[DFT-HSE06] CdH2SBr2 (space group Cmc21): computed E_gap = 3.96 eV
[PBEsol+SOC] BaSn₃ (space group P6₃/mmc): Eliashberg coupling constant λ = 0.58, percentage of the electron-phonon coupling constant λ from the three lowest branches = 28 %, superconducting critical temperature T_c = 1.2 K, anisotropic T_c = 1.2 K, Tc (McMillan) = 1.4 K, Allen-Dynes superconducting critical temperature = 1.4 K
[DFT-r2SCAN] CsCl-type DyMg: bulk elastic modulus = 42 GPa
[r²SCAN+rVV10] P-3m1 SnSe2(0001) on P42/mnm SnO2(110), fit 2: work of separation W_sep = 0.353 J/m^2, minimum distance across the interface d_min = 2.94 Å, interfacial dipole shift = -0.288 eV
[DFT-r2SCAN] samarium oxyfluoride (SmOF) (space group Pnma): average volume per atom = 13.2 Å3/atom
[r²SCAN+rVV10 shifted to the HSE06 gap] Fr₂PbCl₄ (space group I4/mmm): refractive index n (λ → ∞) = 1.81, high-frequency dielectric constant = 3.27, real part of the complex refractive index at 589 nm = 1.87, zero-frequency electronic birefringence Δn(0) = 0.035, birefringence value (Δn) at λ = 589 nm = 0.062, Abbe no. = 16
[r²SCAN shifted to the HSE06 gap] KNa₄F₅ (space group C2/m): lowest photon energy with direct absorption coefficient α_dir ≥ 1 μm⁻¹ = 8.42 eV, computed optical absorption onset relative to E_g = 0.01 eV, lowest photon energy with direct absorption coefficient α_dir ≥ 10 μm⁻¹ = 8.86 eV, coefficient of direct absorption for 589 nm light = 0.00 per μm, ideal solar conversion efficiency of a 0.5 micron thick PV cell without phonon-assisted absorption = 0.0 %
[r²SCAN+rVV10] monoclinic MnPS₃ (001)/rhombohedral B₆As (0001) interface: work of separation W_sep = 0.897 J/m^2, minimum distance across the interface d_min = 1.90 Å, interfacial dipole shift = 0.0746 eV